Crystal; Space group; Method; Remark; Result
MnKCl₃; P4/mbm, #127; DFT-r2SCAN; not the ground state; "unit cell volume 247.6 Å³; number of atoms in the cell 10; volume per atom 24.76 Å³"
Al₂Co₃O₆; C2/m, #12; r²SCAN+U; -; unit cell volume (Z = 2) 209.7 Å³
In₂Cu₂Sb; C2/m, #12; PET-MAD-S 1.6 (machine-learned potential); -; conventional cell volume (10 atoms) 207.0 Å³
InCdPSe; R3m, #160; DFT-PBEsol; -; cell volume (hexagonal axes, Z = 3) 320.5 Å³
ordered Mg₀.₂₅Cd₀.₅Zn₀.₂₅S; P3m1, #156; DFT-PBEsol; -; "unit cell volume 182.1 Å³; number of atoms in the cell 8"
Ge₂Sb₂S₅; Cm, #8; DFT-r2SCAN; -; "cell volume V 431.8 Å³; number of atoms in the cell 18"
LaNi2GeSb; P4/nmm; DFT-r2SCAN; -; "volume of the conventional unit cell 185.7 Å³; number of atoms in the cell 10"
NbNaBr₂Cl₆; P-1, #2; optB86b-vdW; -; "unit cell volume 285.8 Å³; number of formula units Z 1"
Sn₂PbAu₂Mg; R3m, #160; MACE-MPA-0 (machine-learned potential); -; cell volume (hexagonal axes, 18 atoms) 460.3 Å³
ZnCaGe; P6₃/mmc, #194; DFT-PBEsol; -; "unit-cell volume 126.2 Å³; number of formula units Z 2"
ScGe; P63/mmc; DFT-PBEsol; -; "volume of the unit cell 81.80 Å³; number of formula units Z 2"
Cs2Mg2Si2O7; P-31m; DFT-PBEsol; -; "unit cell volume 166.3 Å³; number of formula units Z 1"
AlPd₆Ta; P4/mmm, #123; PET-OMat-S (machine-learned potential); -; "volume of the conventional unit cell 121.8 Å³; number of formula units Z 1"
Zn₃Rh₂La; P6/mmm, #191; DFT-PBEsol; -; unit cell volume (6 atoms) 102.1 Å³
MnTe; Cmc2₁, #36; DFT-r2SCAN; -; unit cell volume (Z = 4) 252.1 Å³
Ag₇InSe₄; C2/m, #12; DFT-PBEsol; -; "volume of the conventional unit cell 544.2 Å³; number of formula units Z 2"
PbCl2-type ThS₂; -; B3LYP; -; "volume of the unit cell 282.7 Å³; number of atoms in the cell 12; volume per atom 23.56 Å³"
YKSSe; R3m, #160; WC; -; "conventional cell volume (hexagonal axes) 317.4 Å³; number of atoms in the cell 12"
ordered BeSn₀.₅Si₀.₅P₂; I-4, #82; DFT-r2SCAN; -; "unit cell volume 291.6 Å³; number of atoms in the cell 16"
CoCr₃; Cmcm, #63; PET-OMat-S (machine-learned potential); -; "volume of the unit cell (16 atoms) 183.2 Å³; volume per atom 11.45 Å³"
Hg₅Cs₂Cl₁₂; C2/m, #12; r²SCAN+rVV10; -; conventional cell volume (38 atoms) 1106 Å³
Ti6NbMoGe4; C2/m; DFT-r2SCAN; -; volume of the conventional unit cell (Z = 2) 378.0 Å³
SnCoMn₂; F-43m, #216; DFT (LDA); -; "cell volume (16 atoms) 199.3 Å³; volume per atom 12.46 Å³"
Ti₅HfC₆; C2/m, #12; DFT-r2SCAN; -; "unit cell volume 253.2 Å³; number of formula units Z 2; volume per atom 10.55 Å³"